Task: estimate the LDA result for TiMoN$_2$ [P$\bar{6}$m2].
Answer: conventional cell volume (4 atoms) 37.85 Å³ and volume per atom 9.463 Å³

Task: estimate the PBEsol result for GeTi2O6 [C2] (remark: doubtful).
Answer: conventional cell volume 307.9 Å³, number of atoms in the cell 18 and volume per atom 17.10 Å³

Task: estimate the MACE-MPA-0 (machine-learned potential) result for Cr$_4$N [Fdd2].
Answer: conventional cell volume (Z = 8) 425.5 Å³ and volume per atom 10.64 Å³

Task: estimate the r2SCAN result for Co$_3$Ni [Pm$\bar{3}$m].
Answer: conventional cell volume 42.80 Å³, number of atoms in the cell 4 and volume per atom 10.70 Å³

Task: estimate the revTPSS result for Mg4Ti2SiGeN8 [Pm].
Answer: conventional cell volume 189.7 Å³, number of formula units Z 1 and volume per atom 11.86 Å³

Q: What does r2SCAN+U give for TiV$_2$MoO$_6$ [R3]?
A: The conventional cell volume (hexagonal axes) is 322.2 Å³ and the number of atoms in the cell is 30.

Q: What does HSE06 give for scandium tantalate [Pmn2$_1$]?
A: The conventional cell volume is 232.8 Å³ and the number of atoms in the cell is 12.

Q: What does r2SCAN give for SrTi2F10 [C2/c]?
A: The conventional cell volume is 667.7 Å³, the number of formula units Z is 4 and the volume per atom is 12.84 Å³.

Q: What does PET-MAD-S 1.6 (machine-learned potential) give for B20 PtAl [P2$_1$3]?
A: The conventional cell volume (8 atoms) is 116.4 Å³.

Task: estimate the HSE06+D3(BJ) result for TiPt$_2$Se$_4$Te$_2$ [P$\bar{3}$m1].
Answer: conventional cell volume 191.8 Å³, number of formula units Z 1 and volume per atom 21.31 Å³

Q: What does MACE-MPA-0 (machine-learned potential) give for willemite-II silicon nitride [I$\bar{4}$3d]?
A: The conventional cell volume is 273.0 Å³ and the number of formula units Z is 4.

Task: estimate the PBE result for Zr3WGe3Si5 [P2].
Answer: conventional cell volume 196.7 Å³ and number of atoms in the cell 12